Computed values

CeMgP₂Pt₂ in P3̄m1, No. 164 / PET-OMat-S (machine-learned potential) / cell volume (Z = 1): 109.4 Å³